With r²SCAN+SOC, we obtain for ScCoCuSi2 (space group I-4m2, No. 119) a magnetization due to electron spin of 0.23 T.
With r²SCAN+SOC, we obtain for CrCoSi2 (space group P2_1, No. 4) a magnetization due to electron spin of 0.20 T.
With r²SCAN+SOC, we obtain for Fe3Cu (space group Cmmm, No. 65) a magnetization due to electron spin of 2.01 T.
Calculations on La3Fe2Si2N3 (space group I4/mmm, No. 139) with r²SCAN+SOC yield a magnetization due to electron spin of 0.28 T.
Calculations on MnSnTe4 (space group P2/m, No. 10) with r²SCAN+SOC yield a magnetization due to electron spin of 0.20 T.
Calculations on Zn2FeV3O8 (space group R-3m, No. 166) with r²SCAN+SOC yield a magnetization due to electron spin of 0.08 T.
Calculations on TiVS4 (space group C2/m, No. 12) with r²SCAN+SOC yield a magnetization due to electron spin of 0.11 T.
Calculations on NiRh5Al4 (space group P4/mmm, No. 123) with r²SCAN+SOC yield a magnetization due to electron spin of 0.16 T.
Calculations on MnNiAs (space group F-43m, No. 216) with r²SCAN+SOC yield a magnetization due to electron spin of 1.06 T.
Calculations on Cr2VTe4 (space group C2/m, No. 12) with r²SCAN+SOC yield a magnetization due to electron spin of 0.60 T.
With r²SCAN+SOC, we obtain for HfTi2Te4 (space group C2/m, No. 12) a magnetization due to electron spin of 0.11 T.
With r²SCAN+SOC, we obtain for CoRhPt6 (space group P4/mmm, No. 123) a magnetization due to electron spin of 0.54 T.